Simulation summary

## Cs2SeSO5 (P1, no. 1)
r²SCAN+rVV10 results
conventional cell volume: 207.5 Å³
number of formula units Z: 1

## TaNb3VN5 (Cm)
PBEsol results
unit cell volume: 204.7 Å³
number of atoms in the cell: 20

## KPbCl3 (potassium lead chloride) (R-3, no. 148)
r²SCAN+rVV10 results
cell volume (hexagonal axes): 989.1 Å³
number of formula units Z: 6
volume per atom: 32.97 Å³

## MgInF6 (magnesium indium fluoride) (Fm-3m, no. 225)
PET-MAD-S 1.6 (machine-learned potential) results
conventional cell volume: 523.9 Å³
number of formula units Z: 4